{"compound": "RuAl (ruthenium aluminide)", "space_group": "P42/mmc", "method": "DFT-r2SCAN", "unit cell volume [Å³]": 111.9, "number of formula units Z": 4}
{"compound": "Ti4MoCo5", "space_group": "P4/mmm", "method": "DFT-r2SCAN", "unit cell volume (Z = 1) [Å³]": 133.7}
{"compound": "Fe3TeI4", "space_group": "Pc", "method": "r²SCAN+U+rVV10", "unit cell volume [Å³]": 508.8, "number of formula units Z": 2, "volume per atom [Å³]": 31.80}
{"compound": "Ca2CuO2Br", "space_group": "R-3m", "method": "DFT-r2SCAN", "unit cell volume (hexagonal axes) [Å³]": 341.8, "number of atoms in the cell": 18, "volume per atom [Å³]": 18.99}
{"compound": "HfRh3Ge2", "space_group": "P63/mmc", "method": "DFT-r2SCAN", "unit cell volume [Å³]": 181.7, "number of formula units Z": 2}
{"compound": "rock-salt NdSe", "space_group": "Fm-3m", "method": "r²SCAN+rVV10", "unit cell volume [Å³]": 210.2, "number of formula units Z": 4, "volume per atom [Å³]": 26.27}
{"compound": "ScZrRh2SbTe", "space_group": "P-4m2", "method": "r²SCAN+rVV10", "unit cell volume [Å³]": 123.1, "number of formula units Z": 1, "volume per atom [Å³]": 20.52}
{"compound": "UAl4 (uranium tetraaluminide)", "space_group": "Imma", "method": "DFT-PBEsol", "remark": "not the ground state", "unit cell volume [Å³]": 363.7, "number of formula units Z": 4}
{"compound": "RuCuAl2", "space_group": "P4/mmm", "method": "r²SCAN+SOC", "unit cell volume [Å³]": 52.56, "number of atoms in the cell": 4}
{"compound": "Ta4Ru2N3", "space_group": "C2/m", "method": "DFT-PBEsol", "unit cell volume [Å³]": 225.4, "number of atoms in the cell": 18}
{"compound": "Mg2SnSiAs4", "space_group": "I-4", "method": "DFT-r2SCAN", "unit cell volume [Å³]": 407.2, "number of formula units Z": 2, "volume per atom [Å³]": 25.45}
{"compound": "Ti4VMo", "space_group": "Amm2", "method": "DFT-r2SCAN", "unit cell volume (Z = 2) [Å³]": 193.0}